When cubic KLiBaZnF<sub>6</sub> in #216 is calculated with r²SCAN, the principal EFG component V<sub>zz</sub> at the K site is 0.00 ×10²¹ V/m², the principal EFG component V<sub>zz</sub> at the Li site is 0.00 ×10²¹ V/m², the principal EFG component V<sub>zz</sub> at the Ba site is 0.00 ×10²¹ V/m², the principal EFG component V<sub>zz</sub> at the Zn site is 0.00 ×10²¹ V/m², the principal EFG component V<sub>zz</sub> at the F site is 4.47 ×10²¹ V/m² and the η<sub>Q</sub>(F) is 0.56.
When monoclinic BaSrGeSe<sub>4</sub> in #11 is calculated with r2SCAN+rVV10, the band-gap shift per unit pressure is -47.2 meV/GPa, the calculated change in band gap per unit volumetric strain is 1.61 eV, the calculated direct-gap volume deformation potential a<sub>V</sub> is 0.82 eV and the bulk modulus B is 34.0 GPa.
When Ba on Cd's site in CaAl2Si2-type BaCd2As2 in P-3m1 (in the growth that favours it most) is calculated with r2SCAN+rVV10 with HSE06 band edges, the E<sub>f</sub>(q = 0, E<sub>F</sub> = E<sub>VBM</sub>) is 1.65 eV.
When tetragonal FeRhGa<sub>2</sub> in #123 is calculated with r²SCAN, the compression modulus is 158 GPa.
We ran r²SCAN on tetragonal Sr<sub>2</sub>Pt<sub>3</sub>AuAl<sub>4</sub> in #115 and found that its ω<sub>p</sub> is 4.66 eV, its Fermi velocity v<sub>F</sub> (rms) is 5.79 ×10⁵ m/s, its ρ<sub>0</sub> × λ is 13.8 ×10⁻¹⁶ Ω m², its lowest plasma frequency ω<sub>p</sub> is 3.52 eV, its largest intraband plasma frequency is 5.13 eV and its resistivity × MFP along the best axis is 11.0 ×10⁻¹⁶ Ω m².
We ran PBE0, of the electrons alone, at long wavelengths on monoclinic Ba<sub>8</sub>In<sub>8</sub>O<sub>19</sub> in #8 and found that its birefringence δ is 0.046 and its real part of the refractive index is 2.014.
When hexagonal Ti<sub>6</sub>Ga<sub>2</sub>As in #189 is calculated with r²SCAN, the volume per atom is 16.3 Å³/atom.
When trigonal Mg<sub>2</sub>Al<sub>2</sub>Se<sub>3</sub>S<sub>2</sub> in #164 is calculated with r²SCAN, the electronic band gap at the r2SCAN level without SOC is 2.06 eV.
We ran HSE06 on monoclinic La<sub>6</sub>Sb<sub>5</sub>P in #12 and found that its calculated bandgap is 0.00 eV.
When TiVO4 in P21/m (temperature: 300) is calculated with Boltzmann equation in PET-OMat, on a structure that the potential relaxed and DFT didn't, the orientationally averaged κ<sub>ph</sub> at T = 300 K from the BTE with MLIP force constants is 4.12 W m-1 K-1, the largest principal value of the lattice thermal conductivity tensor at 300 K (machine learning interatomic potential, phonon BTE) is 6.18 W m-1 K-1, the κ<sub>L</sub> along the lowest-κ direction at 300 K (MLIP, BTE) is 2.71 W m-1 K-1, the lattice thermal conductivity anisotropy ratio κ<sub>max</sub>/κ<sub>min</sub> at 300 K (BTE, machine-learned potential) is 2.28, the directionally averaged lattice thermal conductivity κ<sub>L</sub> of the isotopically pure crystal at 300 K from the phonon BTE with an ML potential is 4.12 W m-1 K-1 and the MLIP-BTE average phonon linewidth normalized by frequency at 300 K is 6.06 %.
When rhombohedral Ge<sub>2</sub>Si<sub>3</sub>C<sub>2</sub> in #160 is calculated with r2SCAN+SOC, the calculated bandgap is 0.00 eV.
We ran r²SCAN on triclinic NaGdP<sub>2</sub>S<sub>6</sub> in #2 and found that its energy above the hull (EAH) is 0.0 meV per atom, its E<sub>coh</sub> is 4.04 eV per atom and its mass per unit volume is 3.14 g cm⁻³.